Within r²SCAN+U, Mn2F5 (P-1) is found to have a total spin moment of 0.00 μB per formula unit.

Within r²SCAN+U+rVV10, TlNi2GeO3(AsO4) (R-3) is found to have a total spin moment of 0.00 μB per formula unit.

Within DFT (r2SCAN), SrPuO2(SeO3)2 (P-1) is found to have a total spin moment of 2.00 μB per formula unit.

MnPd5Hg2 (C2/m) was studied in DFT (r2SCAN), where its total spin moment equals 4.67 μB per formula unit.

Ti5Fe4Cu (P4/mmm) was studied in DFT (r2SCAN), where its total spin moment equals 0.37 μB per formula unit.

Ba2As2O7 (C2) was studied in DFT (r2SCAN), where its total spin moment equals 0.00 μB per formula unit.

Within r²SCAN+rVV10, MgBeSn2Sb4 (I-4) is found to have a total spin moment of 0.00 μB per formula unit.

BaMgGe (P4/nmm) was studied in r²SCAN+rVV10, where its total spin moment equals 0.00 μB per formula unit.